Simulation summary

Formula & Symmetry & Theory & Result \\
\hline
BeRbP & No. 194 & r²SCAN+rVV10 & volume of the unit cell (Z = 2) 132.9 Å³ \\
Na3H3O & No. 8 & r2SCAN meta-GGA & volume of the unit cell (14 atoms) 172.6 Å³; volume per atom 12.33 Å³ \\